| Compound | Symmetry | Theory | Result |
|---|---|---|---|
| HgCd3S4 | Pm-3m | r2SCAN+rVV10 | volume of the unit cell 162.6 Å³; number of formula units Z 1 |
| SnNi2 | Fd-3m | LDA | volume of the unit cell 317.7 Å³; number of atoms in the cell 24 |
| Al22GdSi6BO48 | Pm | r²SCAN | cell volume 738.7 Å³; number of formula units Z 1; volume per atom 9.470 Å³ |
| CdSbO2F | P21/m | HSE06+D3 | unit cell volume (10 atoms) 156.5 Å³ |
| Ru2WV3 | P4/mmm | r2SCAN+SOC | cell volume (Z = 1) 82.24 Å³ |
| LaAcB2O6 | C2/c | r²SCAN | cell volume V (Z = 4) 543.6 Å³ |
| SnCdAsSb | I212121 | AM05 | unit cell volume (Z = 4) 501.9 Å³ |
| Al3BC | R3m | r²SCAN | volume of the unit cell (hexagonal axes, 15 atoms) 182.7 Å³; volume per atom 12.18 Å³ |